formula  symmetry  theory  remark  result
triclinic AlInCu₂Se₃S  P1  r2SCAN + SOC  The undoped crystal's own electrons and holes change the coefficient by 10 μV/K or more up to 10¹⁹ per cm³ at 900 K, and the second set's often at heavier doping and lower temperature too. Those values hang on the gap, and on giving electrons and holes the same relaxation time. r2SCAN usually makes a gap too narrow. HSE06 gives these bands a gap of 1.55 eV  undoped Seebeck coefficient (600 K) -500 μV/K; undoped Seebeck coefficient (900 K) -333 μV/K
hexagonal Zn₃PrP₃  P6₃/mmc  r2SCAN + SOC  The undoped crystal's own electrons and holes change the coefficient by 10 μV/K or more up to 10¹⁹ per cm³ at 300 K, up to 10²⁰ at 600 K and up to 10²⁰ at 900 K, and the second set's often at heavier doping and lower temperature too. Those values, of which some even have their sign reversed, hang on the gap, and on giving electrons and holes the same relaxation time. r2SCAN usually makes a gap too narrow. In the DFT code and without spin-orbit coupling, HSE06 gives these bands a gap of 0.46 eV  undoped Seebeck coefficient (a, 300 K) -52 μV/K; undoped Seebeck coefficient (a, 600 K) -50 μV/K; undoped Seebeck coefficient (a, 900 K) -58 μV/K
monoclinic Mg₂Ba₃Sb₄  C2/m  r2SCAN + SOC  The undoped crystal's own electrons and holes change the coefficient by 10 μV/K or more up to 10²⁰ per cm³ at 300 K, up to 10²⁰ at 600 K and up to 10²⁰ at 900 K, and the second set's often at heavier doping and lower temperature too. Those values, of which some even have their sign reversed, hang on the overlap, and on giving electrons and holes the same relaxation time. r2SCAN can close a real gap. HSE06 gives these bands no gap  undoped Seebeck coefficient (third, 300 K) 51 μV/K; undoped Seebeck coefficient (third, 600 K) 89 μV/K; undoped Seebeck coefficient (third, 900 K) 147 μV/K
monoclinic Sc₂CaTe₄  P2/m  r2SCAN + SOC  The undoped crystal's own electrons and holes change the coefficient by 10 μV/K or more up to 10¹⁸ per cm³ at 300 K, up to 10¹⁹ at 600 K and up to 10²⁰ at 900 K, and the second set's often at heavier doping and lower temperature too. Those values hang on the gap, and on giving electrons and holes the same relaxation time. r2SCAN usually makes a gap too narrow. HSE06 gives these bands a gap of 0.54 eV  undoped Seebeck coefficient (300 K) 80 μV/K; undoped Seebeck coefficient (600 K) 24 μV/K; undoped Seebeck coefficient (900 K) 5 μV/K
Ba2TeSe2  I4/mmm  HSE06 + SOC  -  undoped Seebeck coefficient (c, 900 K) -642 μV/K
hexagonal Mo₃WTe₆Se₂  P6̄m2  r2SCAN + SOC  The undoped crystal's own electrons and holes change the coefficient by 10 μV/K or more up to 10¹⁹ per cm³ at 600 K and up to 10²⁰ at 900 K, and the second set's often at heavier doping and lower temperature too. Those values, of which some even have their sign reversed, hang on the gap, and on giving electrons and holes the same relaxation time. r2SCAN usually makes a gap too narrow  undoped Seebeck coefficient (a, 300 K) -280 μV/K; undoped Seebeck coefficient (a, 600 K) -181 μV/K; undoped Seebeck coefficient (a, 900 K) -142 μV/K
trigonal Cd₂TeSe  P3m1  r2SCAN + SOC  The undoped crystal's own electrons and holes change the coefficient by 10 μV/K or more up to 10¹⁸ per cm³ at 600 K and up to 10¹⁹ at 900 K, and the second set's often at heavier doping and lower temperature too. Those values, of which some even have their sign reversed, hang on the gap, and on giving electrons and holes the same relaxation time. r2SCAN usually makes a gap too narrow. HSE06 gives these bands a gap of 0.78 eV  undoped Seebeck coefficient (300 K) -415 μV/K; undoped Seebeck coefficient (600 K) -244 μV/K; undoped Seebeck coefficient (900 K) -182 μV/K
orthorhombic Cd₂HgO₃  Imm2  r2SCAN + SOC  The undoped crystal's own electrons and holes change the coefficient by 10 μV/K or more up to 10²⁰ per cm³ at 300 K, up to 10²⁰ at 600 K and up to 10²¹ at 900 K, and the second set's often at heavier doping and lower temperature too. Those values, of which some even have their sign reversed, hang on the gap, and on giving electrons and holes the same relaxation time. r2SCAN usually makes a gap too narrow. HSE06 gives these bands a gap of 0.29 eV  undoped Seebeck coefficient (a, 300 K) -87 μV/K; undoped Seebeck coefficient (a, 600 K) -54 μV/K; undoped Seebeck coefficient (a, 900 K) -42 μV/K; undoped Seebeck coefficient (b, 300 K) -102 μV/K; undoped Seebeck coefficient (b, 600 K) -73 μV/K; undoped Seebeck coefficient (b, 900 K) -63 μV/K
TaSe3  P21/m  HSE06 + SOC  -  undoped Seebeck coefficient (third, 300 K) 121 μV/K; undoped Seebeck coefficient (third, 600 K) 134 μV/K; undoped Seebeck coefficient (third, 900 K) 104 μV/K
α-Mg₃Sb₂  -  r2SCAN + SOC  The undoped crystal's own electrons and holes change the coefficient by 10 μV/K or more up to 10¹⁸ per cm³ at 600 K and up to 10¹⁹ at 900 K, and the second set's often at heavier doping and lower temperature too. Those values, of which some even have their sign reversed, hang on the gap, and on giving electrons and holes the same relaxation time. r2SCAN usually makes a gap too narrow. HSE06 gives these bands a gap of 0.48 eV  undoped Seebeck coefficient (300 K) -132 μV/K; undoped Seebeck coefficient (600 K) -160 μV/K; undoped Seebeck coefficient (900 K) -163 μV/K
tetragonal B₂CS  I4̄2d  r2SCAN + SOC  -  undoped Seebeck coefficient (900 K) -25 μV/K
monoclinic Ti₂La₂O₅Se₂  C2/m  r2SCAN + SOC  The undoped crystal's own electrons and holes change the coefficient by 10 μV/K or more up to 10¹⁸ per cm³ at 900 K, and the second set's often at heavier doping and lower temperature too. Those values hang on the gap, and on giving electrons and holes the same relaxation time. r2SCAN usually makes a gap too narrow. HSE06 gives these bands a gap of 1.50 eV  undoped Seebeck coefficient (600 K) 210 μV/K; undoped Seebeck coefficient (900 K) 144 μV/K
monoclinic Ga₂Ag₂TeSe₃  C2  HSE06 + SOC  -  undoped Seebeck coefficient (best conducting, 900 K) -519 μV/K; undoped Seebeck coefficient (second, 900 K) -529 μV/K; undoped Seebeck coefficient (third, 900 K) -534 μV/K
BaYAgSe3  Cmcm  r2SCAN + SOC  -  undoped Seebeck coefficient (900 K) -133 μV/K
Zr2Pt2InSb  I-42d  r2SCAN + SOC  The undoped crystal's own electrons and holes change the coefficient by 10 μV/K or more up to 10¹⁹ per cm³ at 900 K, and the second set's often at heavier doping and lower temperature too. Those values hang on the gap, and on giving electrons and holes the same relaxation time. HSE06 gives these bands a gap of 1.16 eV  undoped Seebeck coefficient (a, 600 K) -5 μV/K; undoped Seebeck coefficient (a, 900 K) -78 μV/K; undoped Seebeck coefficient (c, 600 K) -158 μV/K; undoped Seebeck coefficient (c, 900 K) -164 μV/K
orthorhombic In₄IrSr  Pmma  r2SCAN + SOC  The undoped crystal's own electrons and holes change the coefficient by 10 μV/K or more up to 10²¹ per cm³ at 300 K, up to 10²¹ at 600 K and up to 10²¹ at 900 K, and the second set's often at heavier doping and lower temperature too. Those values hang on the overlap, and on giving electrons and holes the same relaxation time. HSE06 gives these bands no gap  undoped Seebeck coefficient (300 K) 1 μV/K; undoped Seebeck coefficient (600 K) 3 μV/K; undoped Seebeck coefficient (900 K) 6 μV/K
monoclinic Bi₂S₃  C2/m  HSE06 + SOC  -  undoped Seebeck coefficient (best conducting, 300 K) -916 μV/K; undoped Seebeck coefficient (best conducting, 600 K) -561 μV/K; undoped Seebeck coefficient (best conducting, 900 K) -419 μV/K; undoped Seebeck coefficient (second, 300 K) 358 μV/K; undoped Seebeck coefficient (second, 600 K) -249 μV/K; undoped Seebeck coefficient (second, 900 K) -160 μV/K
monoclinic Rb₂TeSe₄  C2/m  r2SCAN + SOC  The undoped crystal's own electrons and holes change the coefficient by 10 μV/K or more up to 10¹⁸ per cm³ at 900 K, and the second set's often at heavier doping and lower temperature too. Those values hang on the gap, and on giving electrons and holes the same relaxation time. r2SCAN usually makes a gap too narrow. HSE06 gives these bands a gap of 1.62 eV  undoped Seebeck coefficient (600 K) -305 μV/K; undoped Seebeck coefficient (900 K) -294 μV/K
tetragonal MgCu₂O₄  I4₁/a  r2SCAN + SOC  The undoped crystal's own electrons and holes change the coefficient by 10 μV/K or more up to 10¹⁸ per cm³ at 600 K and up to 10¹⁹ at 900 K, and the second set's often at heavier doping and lower temperature too. Those values, of which some even have their sign reversed, hang on the gap, and on giving electrons and holes the same relaxation time. r2SCAN usually makes a gap too narrow; The holes are so heavy that they may hop rather than move in bands, which the calculation assumes  undoped Seebeck coefficient (a, 600 K) -527 μV/K; undoped Seebeck coefficient (a, 900 K) -388 μV/K; undoped Seebeck coefficient (c, 600 K) -298 μV/K; undoped Seebeck coefficient (c, 900 K) -334 μV/K
Zn2TeSe  R3m  r2SCAN + SOC  The undoped crystal's own electrons and holes change the coefficient by 10 μV/K or more up to 10¹⁸ per cm³ at 900 K, and the second set's often at heavier doping and lower temperature too. Those values hang on the gap, and on giving electrons and holes the same relaxation time. r2SCAN usually makes a gap too narrow. HSE06 gives these bands a gap of 1.26 eV  undoped Seebeck coefficient (600 K) -311 μV/K; undoped Seebeck coefficient (900 K) -235 μV/K
Ag2HgSiTe3Se  Cm  HSE06 + SOC  -  undoped Seebeck coefficient (600 K) -305 μV/K; undoped Seebeck coefficient (900 K) -254 μV/K
orthorhombic Ca₃SiO  Imma  r2SCAN + SOC  The undoped crystal's own electrons and holes change the coefficient by 10 μV/K or more up to 10¹⁸ per cm³ at 600 K and up to 10¹⁹ at 900 K, and the second set's often at heavier doping and lower temperature too. Those values hang on the gap, and on giving electrons and holes the same relaxation time. r2SCAN usually makes a gap too narrow. HSE06 gives these bands a gap of 0.58 eV  undoped Seebeck coefficient (c, 300 K) -71 μV/K; undoped Seebeck coefficient (c, 600 K) 22 μV/K; undoped Seebeck coefficient (c, 900 K) 41 μV/K
monoclinic Sn₂BaO₃  C2/c  HSE06 + SOC  -  undoped Seebeck coefficient (900 K) -62 μV/K
triclinic Al₂ZnB₂₈  P1  HSE06 + SOC  -  undoped Seebeck coefficient (600 K) -117 μV/K; undoped Seebeck coefficient (900 K) -97 μV/K
tetragonal Sr₃BaSb₂O  I4mm  HSE06 + SOC  -  undoped Seebeck coefficient (600 K) -165 μV/K; undoped Seebeck coefficient (900 K) -154 μV/K
Cu2O  Imma  r2SCAN + SOC  The undoped crystal's own electrons and holes change the coefficient by 10 μV/K or more up to 10²⁰ per cm³ at 300 K, up to 10²¹ at 600 K and up to 10²¹ at 900 K, and the second set's often at heavier doping and lower temperature too. Those values, of which some even have their sign reversed, hang on the overlap, and on giving electrons and holes the same relaxation time. r2SCAN can close a real gap. HSE06 gives these bands a gap of 0.80 eV  undoped Seebeck coefficient (a, 300 K) -62 μV/K; undoped Seebeck coefficient (a, 600 K) -65 μV/K; undoped Seebeck coefficient (a, 900 K) -67 μV/K; undoped Seebeck coefficient (b, 300 K) -70 μV/K; undoped Seebeck coefficient (b, 600 K) -77 μV/K; undoped Seebeck coefficient (b, 900 K) -78 μV/K
monoclinic Ag₃P₁₁  Cm  HSE06 + SOC  -  undoped Seebeck coefficient (best conducting, 900 K) 277 μV/K; undoped Seebeck coefficient (second, 900 K) -100 μV/K; undoped Seebeck coefficient (third, 900 K) 236 μV/K
monoclinic In₂Ag₂Te₃Se  C2  r2SCAN + SOC  The undoped crystal's own electrons and holes change the coefficient by 10 μV/K or more up to 10¹⁸ per cm³ at 600 K and up to 10¹⁹ at 900 K, and the second set's often at heavier doping and lower temperature too. Those values, of which some even have their sign reversed, hang on the gap, and on giving electrons and holes the same relaxation time. r2SCAN usually makes a gap too narrow. HSE06 gives these bands a gap of 0.79 eV  undoped Seebeck coefficient (300 K) -505 μV/K; undoped Seebeck coefficient (600 K) -257 μV/K; undoped Seebeck coefficient (900 K) -173 μV/K
orthorhombic VCu₃Te₂Se₂  Cmm2  r2SCAN + SOC  The undoped crystal's own electrons and holes change the coefficient by 10 μV/K or more up to 10¹⁸ per cm³ at 600 K and up to 10¹⁹ at 900 K, and the second set's often at heavier doping and lower temperature too. Those values hang on the gap, and on giving electrons and holes the same relaxation time. r2SCAN usually makes a gap too narrow  undoped Seebeck coefficient (600 K) 379 μV/K; undoped Seebeck coefficient (900 K) 295 μV/K
orthorhombic Cu₂GeS₃  Imm2  r2SCAN + SOC  The undoped crystal's own electrons and holes change the coefficient by 10 μV/K or more up to 10²⁰ per cm³ at 300 K, up to 10²⁰ at 600 K and up to 10²¹ at 900 K, and the second set's often at heavier doping and lower temperature too. Those values, of which some even have their sign reversed, hang on the overlap, and on giving electrons and holes the same relaxation time. r2SCAN can close a real gap. HSE06 gives these bands a gap of 0.65 eV  undoped Seebeck coefficient (300 K) -6 μV/K; undoped Seebeck coefficient (600 K) -39 μV/K; undoped Seebeck coefficient (900 K) -50 μV/K
hexagonal SnAgHo  P6₃mc  r2SCAN + SOC  The undoped crystal's own electrons and holes change the coefficient by 10 μV/K or more up to 10²⁰ per cm³ at 300 K, up to 10²⁰ at 600 K and up to 10²¹ at 900 K, and the second set's often at heavier doping and lower temperature too. Those values, of which some even have their sign reversed, hang on the overlap, and on giving electrons and holes the same relaxation time. r2SCAN can close a real gap. In the DFT code and without spin-orbit coupling, HSE06 gives these bands no gap  undoped Seebeck coefficient (300 K) -14 μV/K; undoped Seebeck coefficient (600 K) -25 μV/K; undoped Seebeck coefficient (900 K) -31 μV/K
tetragonal AlHg₂AgTe₄  I4̄2m  HSE06 + SOC  -  undoped Seebeck coefficient (a, 600 K) -457 μV/K; undoped Seebeck coefficient (a, 900 K) -301 μV/K; undoped Seebeck coefficient (c, 600 K) -416 μV/K; undoped Seebeck coefficient (c, 900 K) -268 μV/K